Computed values

ZrNbN (P3m1, #156) by r2SCAN → room-temperature resistivity 30.1 μΩ-cm